Task: estimate the r2SCAN+U result for FeMo2NaO8 in C2/c, no. 15 (at a temperature of 300 K).
Answer: phonon frequency below which 50% of the heat is carried for a grain size of 100 nm 67 cm⁻¹ and phonon frequency below which 90% of the heat is carried for a grain size of 100 nm 331 cm⁻¹

Q: What does r²SCAN give for InO in I4/mmm, no. 139 (at a temperature of 600 K)?
A: The phonon frequency below which 50% of the heat is carried for a grain size of 100 nm is 68 cm⁻¹ and the phonon frequency below which 90% of the heat is carried for a grain size of 100 nm is 357 cm⁻¹.